Calculated properties

a-Ge39Si17Se44 (at.%) was studied in r²SCAN+rVV10 (remark: a learned potential made the glass), where its vibrational entropy (300 K) equals 4.29 k_B per atom and its ZPE equals 33.7 meV/atom.

Within r²SCAN+rVV10, a-(HfO2)0.575(Y2O3)0.149(SiO2)0.276 (remark: a learned potential made the glass) is found to have a vibrational entropy (300 K) of 2.30 k_B per atom and a ZPE of 74.8 meV/atom.

Fe81B10P9 metallic glass (at.%) was studied in r²SCAN (remark: a learned potential made the glass), where its vibrational entropy (300 K) equals 3.21 k_B per atom and its ZPE equals 44.2 meV/atom.

a-(SiO2)0.802(La2O3)0.198 was studied in r²SCAN+rVV10 (remark: a learned potential made the glass), where its vibrational entropy (300 K) equals 2.13 k_B per atom and its ZPE equals 88.3 meV/atom.

Within r²SCAN+rVV10, a-(SiO2)0.964(La2O3)0.036 (remark: a learned potential made the glass; the cells have voids) is found to have a vibrational entropy (300 K) of 1.78 k_B per atom and a ZPE of 102 meV/atom.

Within r²SCAN+rVV10, a-(SiO2)0.717(TiO2)0.214(Li2O)0.07 (remark: a learned potential made the glass) is found to have a vibrational entropy (300 K) of 1.83 k_B per atom and a ZPE of 95.9 meV/atom.

a-Si37Se63 (at.%) was studied in r²SCAN+rVV10 (remark: a learned potential made the glass), where its vibrational entropy (300 K) equals 4.04 k_B per atom and its ZPE equals 40.7 meV/atom.

a-(SiO2)0.66(MgO)0.2(GeO2)0.14 was studied in r²SCAN+rVV10 (remark: a learned potential made the glass; the cells have voids), where its vibrational entropy (300 K) equals 1.85 k_B per atom and its ZPE equals 95.9 meV/atom.

Within r²SCAN+rVV10, a-Si17Te70Se13 (at.%) (remark: a learned potential made the glass) is found to have a vibrational entropy (300 K) of 5.46 k_B per atom and a ZPE of 25.1 meV/atom.

Within r²SCAN, Mo72Ti16Nb12 metallic glass (at.%) (remark: a learned potential made the glass; some cells are partly ordered) is found to have a vibrational entropy (300 K) of 4.08 k_B per atom and a ZPE of 30.6 meV/atom.

Within r²SCAN+rVV10, a-Ge23Te48Se29 (at.%) (remark: a learned potential made the glass) is found to have a vibrational entropy (300 K) of 5.46 k_B per atom and a ZPE of 22.7 meV/atom.

a-(HfO2)0.416(La2O3)0.195(SiO2)0.286(Al2O3)0.104 was studied in r²SCAN+rVV10 (remark: a learned potential made the glass), where its vibrational entropy (300 K) equals 2.35 k_B per atom and its ZPE equals 74.8 meV/atom.

a-As13Te39Se48 (at.%) was studied in r²SCAN+rVV10 (remark: a learned potential made the glass), where its vibrational entropy (300 K) equals 5.63 k_B per atom and its ZPE equals 21.1 meV/atom.

Within r²SCAN, a-Zr50Ta10Si5N35 (at.%) (remark: a learned potential made the glass) is found to have a vibrational entropy (300 K) of 3.01 k_B per atom and a ZPE of 51.4 meV/atom.

Within r²SCAN+rVV10, amorphous As17Ge16Se67 (remark: a learned potential made the glass) is found to have a vibrational entropy (300 K) of 4.93 k_B per atom and a ZPE of 27.4 meV/atom.

a-(Ta2O5)0.77(TeO2)0.23 was studied in r²SCAN+rVV10 (remark: a learned potential made the glass), where its vibrational entropy (300 K) equals 2.51 k_B per atom and its ZPE equals 70.5 meV/atom.